Formula  Method  Remark  Separation work [J m-2]
Ti3AlC(100) deposited on PbZrO3(001)  r2SCAN+rVV10  this method failed a lab check: work of separation  3.19